Calculated properties

Compound  Space group  Method  Unit cell volume [Å³]  Number of formula units Z
TaTiAl2  P4/mmm  PET-OMAD-S (machine-learned potential)  192.7  3